First-principles data

In5Ga3As8 (space group C2/m) was studied in r²SCAN, where its mean atomic volume equals 21.4 Å3/atom.